trigonal ordered MoSe0.5S1.5 (P3m1, #156) by r2SCAN+rVV10 and r2SCAN (remark: signs depend on the cell's orientation) → piezoelectric strain constant d15 -1.8 pC/N, piezoelectric strain constant d22 0.0 pC/N, piezoelectric strain constant d31 0.1 pC/N, piezoelectric strain constant d33 -2.6 pC/N
tetragonal WHfScO6 (P42nm, #102) by r2SCAN+U and HSE06 (remark: signs depend on the cell's orientation) → piezoelectric strain constant d15 -1.5 pC/N, piezoelectric strain constant d31 -0.7 pC/N, piezoelectric strain constant d33 0.2 pC/N
MgHgSe2 (P3m1) by r2SCAN+rVV10 and r2SCAN (remark: signs depend on the cell's orientation) → piezoelectric strain constant d15 16.2 pC/N, piezoelectric strain constant d22 -0.8 pC/N, piezoelectric strain constant d31 4.9 pC/N, piezoelectric strain constant d33 -9.4 pC/N
tetragonal Zn2SiSe4 (I-42m, #121) by r²SCAN (remark: signs depend on the cell's orientation) → piezoelectric strain constant d14 1.3 pC/N, piezoelectric strain constant d36 3.9 pC/N
monoclinic CrAgP2Se6 (C2, #5) by r2SCAN+rVV10 and PBEsol+U (remark: signs depend on the cell's orientation) → piezoelectric strain constant d14 2.2 pC/N, piezoelectric strain constant d16 2.0 pC/N, piezoelectric strain constant d21 1.0 pC/N, piezoelectric strain constant d22 -0.9 pC/N, piezoelectric strain constant d23 -0.6 pC/N, piezoelectric strain constant d25 -1.6 pC/N
rhombohedral SnZrNi2O6 (R3, #146) by r2SCAN+U and HSE06 (remark: signs depend on the cell's orientation) → piezoelectric strain constant d11 -0.9 pC/N, piezoelectric strain constant d14 -0.9 pC/N, piezoelectric strain constant d15 5.1 pC/N, piezoelectric strain constant d22 1.8 pC/N, piezoelectric strain constant d31 0.7 pC/N, piezoelectric strain constant d33 -3.3 pC/N
monoclinic TlSbP2Se6 (P21, #4) by r2SCAN+rVV10 and r2SCAN (remark: signs depend on the cell's orientation) → piezoelectric strain constant d34 3.3 pC/N, piezoelectric strain constant d36 -5.6 pC/N
triclinic Mn2CoSr4O9 (P1, #1) by r2SCAN+U and HSE06 (remark: signs depend on the cell's orientation) → piezoelectric strain constant d31 0.1 pC/N, piezoelectric strain constant d32 0.4 pC/N, piezoelectric strain constant d33 -0.3 pC/N, piezoelectric strain constant d34 -2.0 pC/N, piezoelectric strain constant d35 -0.5 pC/N, piezoelectric strain constant d36 0.1 pC/N
monoclinic Ti2CrAl2CuS8 (Cm, #8) by r2SCAN+U and HSE06 (remark: signs depend on the cell's orientation) → piezoelectric strain constant d31 0.5 pC/N, piezoelectric strain constant d32 0.6 pC/N, piezoelectric strain constant d33 -0.5 pC/N, piezoelectric strain constant d35 1.4 pC/N